First-principles data

Compound & Space group & Case & Functional & Calculated band gap [eV] & measured \\
\hline
cubic Ca6In2O & Fm-3m & - & HSE06 & 0.00 & - \\
triclinic ZnIn3AsTe4 & P1 & ordered P1 structure with 39% unlike-atom pairs & HSE06 & 1.34 & - \\
trigonal TiW3C2N2 & P3m1 & - & r2SCAN & 0.00 & - \\
Y2STeSe & Cm & - & rev-vdW-DF2 & 1.39 & - \\
triclinic SiGeN2O & P1 & -0.75% (001) biaxial strain & LDA & 3.61 & - \\
rhombohedral Sb3AlPAs3 & R3m & - & LDA & 0.00 & - \\
rhombohedral In3GaTe2Se2 & R3m & -2.4% (0001) biaxial strain & HSE06+D3 & 0.88 & - \\
orthorhombic Cu2CoGeSe4 & Pmn2_1 & - & HSE06 & 1.34 & - \\
Cs2NaLi2Br5 & P1 & -1.5% uniaxial strain along [100] & PBEsol+D3(BJ) & 4.16 & - \\
alpha-stannous tungstate & - & - & r2SCANh & 2.18 & band gap 1.7 eV (α (orthorhombic), indirect, approximate) \\
tetragonal Li2TlAlSe4 & I-4 & - & PBEsol & 1.53 & - \\
triclinic C10H15N9Zn & P-1 & - & r2SCAN+rVV10 & 2.19 & - \\